Calculated properties

Calculations on Si (110) contacted by Gd3Si5, with As segregation with DFT-r2SCAN yield an interface energy of 0.80 J m-2.

With DFT-r2SCAN, we obtain for Si (111) contacted by Y3Si5, with W segregation an interface energy of 0.91 J m-2.

Calculations on Si (110) contacted by MoSi2, with S segregation with DFT-r2SCAN yield an interface energy of 1.50 J m-2.

With DFT-r2SCAN, we obtain for ZnO (10-10) contacted by TaPt2 an interface energy of 0.91 J m-2.

With DFT-r2SCAN, we obtain for diamond (111) contacted by V3Si an interface energy of 2.48 J m-2.

With DFT-r2SCAN, we obtain for Pd2B on N-terminated diamond(001) an interface energy of 3.25 J m-2.

With DFT-r2SCAN, we obtain for TaIr on AlAs(001) an interface energy of 1.30 J m-2.

Calculations on AlP (110) contacted by Pt2Si with DFT-r2SCAN yield an interface energy of 0.50 J m-2.

Calculations on TaPd3 on GaP(001) with DFT-r2SCAN yield an interface energy of 0.51 J m-2.

Calculations on GaAs (110) contacted by RhGa with DFT-r2SCAN yield an interface energy of 1.04 J m-2.

Calculations on Li on BP(110) with DFT-r2SCAN yield an interface energy of -0.638 J m-2.

Calculations on 4H-SiC (0001) contacted by PtSn2 with DFT-r2SCAN yield an interface energy of 1.52 J m-2.

With DFT-r2SCAN, we obtain for Si (110) contacted by PtSi, with Er segregation an interface energy of 0.21 J m-2.

Calculations on H-terminated diamond (110) contacted by LaPb3 with DFT-r2SCAN yield an interface energy of -0.22 J m-2.

Calculations on V3Rh on Si(001) with DFT-r2SCAN yield an interface energy of 0.49 J m-2.

Calculations on N-terminated diamond (110) contacted by TaPd2 with DFT-r2SCAN yield an interface energy of 5.67 J m-2.